Computed values

crystal	space group	method	remark	result
AlP	No. 107	OFR2	-	cell volume V 70.00 Å³; number of atoms in the cell 4
Ga4ZnCdO8	No. 216	SevenNet-l3i5 (machine-learned potential)	-	cell volume V 639.0 Å³; number of formula units Z 4
cubic perovskite BiAlO3	-	DFT (LDA)	-	cell volume V (Z = 1) 52.05 Å³
ZrTa2C3	P-3m1	PET-MAD-S 1.6 (machine-learned potential)	-	cell volume V (Z = 1) 70.31 Å³
Sb2GaAs3	No. 156	DFT (LDA)	-	cell volume V 168.9 Å³; number of formula units Z 1; volume per atom 28.15 Å³
SnC3O8	No. 12	DFT-PBE	-	cell volume V 274.0 Å³; number of atoms in the cell 24
GaInP2	No. 8	PET-MAD-S 1.6 (machine-learned potential)	-	cell volume V 365.3 Å³; number of formula units Z 4
SnAu2Bi2	No. 156	MACE-MPA-0 (machine-learned potential)	doubtful: it relaxed to a cell whose proportions differ from the given one's by over 8%	cell volume V 137.4 Å³; number of formula units Z 1
Zn4Mn4Ba3As4Te5	No. 115	DFT-r2SCAN	-	cell volume V (Z = 1) 537.2 Å³
AlGaAg2Se4	No. 82	DFT-HSE06	-	cell volume V 399.2 Å³; number of formula units Z 2
V6IrAu	Pm-3	DFT (LDA)	-	cell volume V (Z = 1) 106.1 Å³; volume per atom 13.26 Å³
RbSeO2F	No. 11	MACE-MPA-0 (machine-learned potential)	-	cell volume V (10 atoms) 226.8 Å³; volume per atom 22.68 Å³
SnGa4Sb2Se	No. 121	DFT-r2SCAN	-	cell volume V (16 atoms) 446.1 Å³
Au16Pt3PdU4	No. 215	DFT-PBEsol	-	cell volume V (24 atoms) 443.8 Å³
AlInP2	No. 8	PET-MAD-S 1.6 (machine-learned potential)	-	cell volume V 368.0 Å³; number of atoms in the cell 16
CdYbFrTe3	No. 63	r2SCAN+rVV10	-	cell volume V 897.6 Å³; number of formula units Z 4; volume per atom 37.40 Å³
GeSb2Te4	No. 160	rev-vdW-DF2	-	cell volume V (hexagonal axes) 655.1 Å³; number of formula units Z 3
AuPd2Ca3	No. 123	DFT-r2SCAN	-	cell volume V 133.1 Å³; number of formula units Z 1
In4MgCa3	No. 123	DFT-r2SCAN	-	cell volume V 213.9 Å³; number of atoms in the cell 8; volume per atom 26.74 Å³
Sc6Ge2N	No. 225	PET-MAD-S 1.6 (machine-learned potential)	-	cell volume V 663.7 Å³; number of atoms in the cell 36; volume per atom 18.44 Å³
Sn3GeO8	Pmmm	rigid-ion Morse (force field)	-	cell volume V 135.8 Å³; number of atoms in the cell 12
ScTiC2	R-3m	DFT-PBE	-	cell volume V (hexagonal axes) 136.9 Å³; number of atoms in the cell 12; volume per atom 11.41 Å³
TbSF	No. 129	DFT-r2SCAN	-	cell volume V (Z = 2) 97.92 Å³
inverse perovskite InSc3N	-	DFT-PBEsol	-	cell volume V 86.14 Å³; number of atoms in the cell 5